Simulation summary

Compound, Symmetry, Functional, Result
NiTi2S4, C2/m, r2SCAN, mean force-constant self-term for Ni 66 N/m; mean force-constant self-term for Ti 132 N/m; mean force-constant self-term for S 152 N/m
HfGe2, Cmcm, r2SCAN, mean force-constant self-term for Hf 170 N/m; mean force-constant self-term for Ge 135 N/m
Cd2SnSiAs4, I-42m, r2SCAN+rVV10, mean force-constant self-term for Cd 101 N/m; mean force-constant self-term for Sn 144 N/m; mean force-constant self-term for Si 184 N/m; mean force-constant self-term for As 152 N/m
ZnSiO3 ilmenite, -, r2SCAN, mean force-constant self-term for Zn 165 N/m; mean force-constant self-term for Si 490 N/m; mean force-constant self-term for O 311 N/m
Mg2CrN3, Cmc2_1, r2SCAN, mean force-constant self-term for Mg 155 N/m; mean force-constant self-term for Cr 541 N/m; mean force-constant self-term for N 259 N/m
YTa7O19, P-6c2, r2SCAN, mean force-constant self-term for Y 139 N/m; mean force-constant self-term for Ta 495 N/m; mean force-constant self-term for O 248 N/m
VTe2, C2/m, r2SCAN+rVV10, mean force-constant self-term for V 104 N/m; mean force-constant self-term for Te 105 N/m
eitelite Na2Mg(CO3)2, -, r2SCAN, mean force-constant self-term for Na 56 N/m; mean force-constant self-term for Mg 164 N/m; mean force-constant self-term for C 911 N/m; mean force-constant self-term for O 398 N/m
YAgTeSe, Cmm2, r2SCAN+rVV10, mean force-constant self-term for Ag 36 N/m; mean force-constant self-term for Y 101 N/m; mean force-constant self-term for Te 102 N/m; mean force-constant self-term for Se 88 N/m
YAuO3, P2_1/m, r2SCAN, mean force-constant self-term for Y 217 N/m; mean force-constant self-term for Au 457 N/m; mean force-constant self-term for O 211 N/m
Ni8Ir, I4/mmm, r2SCAN, mean force-constant self-term for Ni 157 N/m; mean force-constant self-term for Ir 245 N/m
CuMg2GaSe4, I-42m, r2SCAN, mean force-constant self-term for Cu 49 N/m; mean force-constant self-term for Mg 102 N/m; mean force-constant self-term for Ga 150 N/m; mean force-constant self-term for Se 128 N/m
Cs2Sb3O(PO4)3, P-1, r2SCAN, mean force-constant self-term for Cs 33 N/m; mean force-constant self-term for Sb 285 N/m; mean force-constant self-term for P 975 N/m; mean force-constant self-term for O 312 N/m
Y2GeO5, C2/c, r2SCAN, mean force-constant self-term for Y 232 N/m; mean force-constant self-term for Ge 612 N/m; mean force-constant self-term for O 226 N/m
YAgGe, F-43m, r2SCAN, mean force-constant self-term for Y 122 N/m; mean force-constant self-term for Ag 107 N/m; mean force-constant self-term for Ge 89 N/m
Ra2ScO3F, I4mm, r2SCAN, mean force-constant self-term for Ra 108 N/m; mean force-constant self-term for Sc 263 N/m; mean force-constant self-term for O 126 N/m; mean force-constant self-term for F 45 N/m
scheelite-type UGeO4, -, r2SCAN+U, mean force-constant self-term for U 287 N/m; mean force-constant self-term for Ge 513 N/m; mean force-constant self-term for O 221 N/m
NaLiB2N2H10, P-1, r2SCAN, mean force-constant self-term for Na 37 N/m; mean force-constant self-term for Li 58 N/m; mean force-constant self-term for B 497 N/m; mean force-constant self-term for N 676 N/m; mean force-constant self-term for H 190 N/m
Ca2Zr7O16, R-3, r2SCAN, mean force-constant self-term for Ca 95 N/m; mean force-constant self-term for Zr 356 N/m; mean force-constant self-term for O 204 N/m
Sc2Fe3Si, P6_3/mmc, r2SCAN, mean force-constant self-term for Sc 123 N/m; mean force-constant self-term for Fe 159 N/m; mean force-constant self-term for Si 138 N/m